Computed values

chalcopyrite BeSiAs2 (space group I-42d) was studied in a photovoltaic cell's simulation (drift-diffusion, with HSE06's gap and AMSET on r2SCAN's bands), where its photovoltaic efficiency η under lamplight equals 1.11 %, its fill factor under lamp illumination equals 66 %, its short-circuit current per unit incident power under lamp illumination equals 40 mA/W and its V_oc under lamp light equals 0.42 V.